DFT results

compound & symmetry & theory & max. AM spin splitting [eV] & average altermagnetic spin splitting [eV] & energy of the lowest non-altermagnetic order relative to the lowest altermagnetic order [meV per magnetic atom] \\
\hline
Co$_2$I$_3$Cl & P2$_1$, monoclinic & r2SCAN+rVV10 & 0.24 & 0.023 & 8.7 \\
Mn2O(CN2) & C2 & r²SCAN & 0.48 & 0.127 & 18.4 \\
CoFeO(PO$_4$) & Pnma, orthorhombic & r2SCAN+U & 0.14 & 0.016 & 9.2 \\
Ba$_2$Ni$_2$O$_5$ & Amm2, orthorhombic & r2SCAN+U & 0.08 & 0.012 & 0.5 \\
MnGeO$_2$(OH)$_2$ & Fdd2, orthorhombic & r2SCAN+U & 0.23 & 0.051 & 3.6 \\
NaCoF3 & Pnma & r2SCAN+U & 0.02 & 0.004 & 6.1 \\
Co$_3$CrI$_8$ & Cc, monoclinic & r2SCAN+U+rVV10 & 0.22 & 0.091 & 0.7 \\